First-principles data

crystal  symmetry  system  theory  remark  result
4H-SiC  P6_3mc  phosphorus-germanium pair (PSi–GeSi)  HSE  -  Eb for p-type limit, EF = Ev (isolated defects minus complex) 0.03 eV; Eb for EF = Ev + Eg/2 (isolated defects minus complex) 0.03 eV; Eb for n-type limit, EF = Ec (isolated defects minus complex) 0.03 eV; Eb for neutral pair from neutral constituents (isolated defects minus complex) 0.03 eV
Rb2Li2PbO4  C2/m  -  r²SCAN shifted to the HSE06 gap  -  refractive index n for 589 nm light polarised almost normal to the a–b plane 1.93; refractive index along the b axis at 589 nm 2.00; principal refractive index at 589 nm (7° from a) 2.04
In2BiAs  I-42d  -  r²SCAN+rVV10  -  B0 48 GPa
YScCF2  P3m1  -  r²SCAN  signs depend on the cell's orientation  piezoelectric polarisation per unit strain, e15 -0.09 C m⁻²; piezoelectric polarisation per unit strain, e22 -0.92 C m⁻²; piezoelectric polarisation per unit strain, e31 -0.28 C m⁻²; piezoelectric polarisation per unit strain, e33 -0.38 C m⁻²
Sc2VPt9  P4/mmm  -  r²SCAN  -  elastic constant C11 336 GPa; elastic constant C12 180 GPa; elastic constant C13 177 GPa; elastic constant C33 333 GPa; elastic constant C44 123 GPa; elastic constant C66 126 GPa
V3Mo3Si2  R32  -  r²SCAN  -  London magnetic penetration depth of the defect-free crystal (r2SCAN plus any SOC correction) 74 nm; superconducting coherence length in the clean limit 2289 nm; product λ⟨ω²⟩ of EPC constant and mean square phonon frequency in r2SCAN, with any SOC correction 334 meV²; r2SCAN logarithmically averaged phonon energy ħω_log, with the spin-orbit coupling correction if any 29.2 meV
CuAu2F12  C2/c  -  r²SCAN+U  -  average atomic basin volume of copper from Bader analysis 8.8 Å^3; average atomic basin volume of gold from Bader analysis 11.3 Å^3; average atomic basin volume of fluorine from Bader analysis 13.5 Å^3
CrGeO4  I41md  -  HSE  -  theoretical lowest direct bandgap 1.11 eV
Mg2ZnO3  P-3m1  O vacancy, site 2d at 1/3 2/3 0.83, in the growth that favours it most  r²SCAN with HSE06 band edges  further charges may be stable  energy of formation for net charge +2 with the electron chemical potential at the VBM -3.26 eV; energy of formation for net charge +1 with the electron chemical potential at the VBM -0.60 eV; energy of formation for net charge 0 with the electron chemical potential at the VBM 2.37 eV
Hf2TaNb3C6  P-3m1  neutral tantalum antisite on the hafnium site (TaHf), 36-atom cell  rev-vdW-DF2  -  near-Fermi-level density of states (DOS, window half-width ≈ 0.4 eV) 0.316 states/eV per atom
MnInAlS4  I-4  -  GW (G₀W₀@r²SCAN)  -  theoretical band gap 3.5 eV
HfCoGa5  P4/mmm  (102)-oriented surface, no spin  r²SCAN  -  workfunction 4.3 eV
La2Rh2Pd  P4/mbm  -  r²SCAN  -  unit cell dimension a 7.448 Å; cell parameter along the c axis 3.919 Å; mass density 9.012 g/cm³; mean NN distance 2.807 Å; minimum distance between any two atoms 2.782 Å
La3CuSiSe7  P63  Cu on Si's site  HSE  further charges may be stable  trap level Et − Ev (-1/0) 0.32 eV; trap depth Ec − Et (-1/0) 1.96 eV; trap level Et − Ev (-2/-1) 0.79 eV; trap depth Ec − Et (-2/-1) 1.49 eV; trap level Et − Ev (-3/-2) 1.34 eV; trap depth Ec − Et (-3/-2) 0.93 eV
BaSnTe2  P2_1/c  at 300 K  r²SCAN+rVV10  -  heat-carrier mean free path (median) 5.8 nm; median speed of heat-carrying phonons 1.2 km/s; median phonon scattering time for heat-carrying modes 5.9 ps
ZnPtAsO6  P-31c  -  r²SCAN  -  number of 3d electrons per zinc atom in filled states 9.9; barycentre of the filled part of the Zn 3d band referenced to the Fermi energy -4.70 eV; number of 5d electrons per platinum atom in filled states 7.4; barycentre of the filled part of the Pt 5d band referenced to the Fermi energy -4.27 eV; number of 4s electrons per arsenic atom in filled states 0.7; barycentre of the filled part of the As 4s band referenced to the Fermi energy -9.75 eV
LaCuTeSe  P2_1/c  (11-1)-oriented surface, terminated by Te over Cu  r²SCAN+rVV10  -  direction-averaged surface stress (tensile positive) 0.3 N/m
Lu6RhN4  I4/mmm  (001)-oriented surface  r²SCAN  -  surface energy per unit area 1.2 J m-2
ZnZr3O  Pm-3m  -  GGA-PBEsol  -  cell volume per atom 17 Å³/atom
Ca3Ge2As4  P2_1/c  negative charge carriers (e⁻)  HSE  -  thermopower S with 1e+18 carriers/cm³ at 900 K -661 uV/K; thermopower S with 1e+19 carriers/cm³ at 900 K -466 uV/K; thermopower S with 1e+20 carriers/cm³ at 900 K -270 uV/K; thermopower S with 1e+21 carriers/cm³ at 900 K -86 uV/K
CdTeSe  P213  (302) surface  r²SCAN+rVV10  -  surface energy per unit area 0.5 J m-2
V12CoSn3  Pmmm  -  r²SCAN  -  DOS at the Fermi level (SOC included) 1.02 per eV per atom
BaMg(CO3)2  R-3  nickel-for-magnesium substitution (NiMg)  r²SCAN with HSE06 band edges  -  trap level Et − Ev (-2/-1) 5.08 eV; trap depth Ec − Et (-2/-1) 1.17 eV
Y6In2N  Fm-3m  -  r²SCAN  -  average Y Bader charge 1.26 e; average In Bader charge -2.38 e; average N Bader charge -2.14 e